Task: estimate the r²SCAN result for Hf2Co2Al (space group Cmmm).
Answer: unit cell volume 161.8 Å³ and number of atoms in the cell 10

Q: What does PBEsol give for tetragonal ScInN₂ (space group P4/mmm)?
A: The unit cell volume is 47.62 Å³ and the number of formula units Z is 1.

Task: estimate the r²SCAN result for CaLuC4 (space group I41/amd).
Answer: unit cell volume (24 atoms) 333.4 Å³

Q: What does r²SCAN+rVV10 give for triclinic TiGeNbTe₄ (space group P1̄)?
A: The unit cell volume is 736.4 Å³ and the number of atoms in the cell is 28.

Q: What does PET-MAD-S 1.6 (machine-learned potential) give for trigonal IrAg₂CuAl₄ (space group P3m1)?
A: The unit cell volume (Z = 1) is 125.6 Å³.

Q: What does PBEsol give for D019 Fe3Ga (space group P63/mmc)?
A: The unit cell volume (Z = 2) is 92.39 Å³.

Task: estimate the r²SCAN result for orthorhombic Hf₅TiCo₄Li₆ (space group Amm2).
Answer: unit cell volume 523.1 Å³ and number of formula units Z 2

Q: What does PBEsol give for tetragonal Sr₂CuO₂Cl₂ (space group I4/mmm)?
A: The unit cell volume (14 atoms) is 240.9 Å³ and the volume per atom is 17.21 Å³.

Q: What does r²SCAN+rVV10 give for Cd3In2Te6 (space group Cm)?
A: The unit cell volume (22 atoms) is 766.0 Å³.

Q: What does PBEsol give for rhombohedral Sc₂AsS (space group R3̄m)?
A: The unit cell volume (hexagonal axes, Z = 3) is 221.3 Å³.

Q: What does r²SCAN give for orthorhombic LuCu₃S₃ (space group Cmc2₁)?
A: The unit cell volume (Z = 4) is 483.6 Å³.

Q: What does r²SCAN give for Fe3Co4Si (space group I4/mmm)?
A: The unit cell volume is 179.7 Å³ and the number of formula units Z is 2.

Task: estimate the r²SCAN+D4 result for β-TeO₂.
Answer: unit cell volume (24 atoms) 370.3 Å³

Q: What does r²SCAN+D3(BJ)-ATM give for monoclinic BaSrScNbO₆ (space group Cm)?
A: The unit cell volume is 269.8 Å³ and the number of atoms in the cell is 20.

Q: What does PBEsol give for rock-salt InAs (space group Fm-3m)?
A: The unit cell volume (8 atoms) is 180.1 Å³.

Q: What does r²SCAN give for tetragonal Be₂Hg₂ZnS₅ (space group I4̄m2)?
A: The unit cell volume (20 atoms) is 391.5 Å³.